Simulation summary

At the DFT-PBE level, zinc silicon nitride (space group No. 187) shows a volume of the conventional unit cell of 41.36 Å³ and a number of formula units Z of 1.
According to DFT (r2SCAN), Ti$_{3}$InN (space group No. 221) has a volume of the conventional unit cell (Z = 1) of 73.80 Å³.
At the PET-OMat-S (machine-learned potential) level, SiSn (space group No. 225) shows a volume of the conventional unit cell of 181.3 Å³, a number of formula units Z of 4 and a volume per atom of 22.67 Å³.
At the MACE-MPA-0 (machine-learned potential) level, TiNi4Sn3 (space group I4/mmm) shows a volume of the conventional unit cell of 245.6 Å³ and a number of formula units Z of 2.
At the DFT-PBE level, Ca2Sn (space group Pnma) shows a volume of the conventional unit cell of 384.4 Å³, a number of formula units Z of 4 and a volume per atom of 32.03 Å³.
At the PET-MAD-S 1.6 (machine-learned potential) level, Hf2ZrC2N (space group P3m1) shows a volume of the conventional unit cell (Z = 1) of 74.45 Å³.
According to DFT-PBE, Li2PtSn (space group F-43m) has a volume of the conventional unit cell of 256.8 Å³ and a number of formula units Z of 4.
According to DFT-PBEsol, Na2LiPSe4 (space group I-4) has a volume of the conventional unit cell of 386.3 Å³ and a number of atoms in the cell of 16.
At the r2SCAN+D3(BJ) level, 4H-tin diselenide shows a volume of the conventional unit cell (Z = 2) of 157.2 Å³.
According to DFT (r2SCAN), Co$_{6}$Si$_{2}$B (space group No. 189) has a volume of the conventional unit cell of 90.36 Å³, a number of atoms in the cell of 9 and a volume per atom of 10.04 Å³.
At the r2SCAN+U level, nickel carbonate (space group No. 167) shows a volume of the conventional unit cell (hexagonal axes) of 270.3 Å³ and a number of atoms in the cell of 30.
At the r2SCAN+U level, BeCo$_{2}$O$_{4}$ (space group No. 62) shows a volume of the conventional unit cell of 227.4 Å³, a number of atoms in the cell of 28 and a volume per atom of 8.120 Å³.